Simulation summary

VASP (PBEsol with hybrid band edges) run on WS2 (dopant: Ta, doping density: 10^20/cm³, growth: 900 °C at anion share 0) finished: common logarithm of the number of holes per cubic centimeter = 18.79, thermodynamic supersaturation = -0.415 eV
Our DFT code (r2SCAN) run on ZnS–ZnSe alloy (15% ZnSe) doped with Na to 10^17 cm⁻³, grown at 775 °C, anion share 1 and a hydrogen partial pressure of 10^−1 bar, with a post-growth anneal at 500 °C (remark: hydrogen from H2 or its compound with the anion, whichever gives it the lower chemical potential) finished: common logarithm of the number of holes per cubic centimeter = 16.82, thermodynamic supersaturation = -0.150 eV
HSE (33% exact exchange) defect energies in mass action run on GaP (dopant: Mg, doping density: 10^17.7/cm³, growth: 1000 °C at anion share 0.7) finished: common logarithm of the number of holes per cubic centimeter = 17.64, thermodynamic supersaturation = -0.404 eV
HSE (33% exact exchange) defect energies in mass action run on CdTe, doped with 10^17.3 cm⁻³ As and 10^16.8 cm⁻³ Cl, grown at 400 °C with anion share 0.2 finished: common logarithm of the number of holes per cubic centimeter = 16.90, log₁₀(solubility/cm⁻³) = 17.20, thermodynamic supersaturation = 0.0314 eV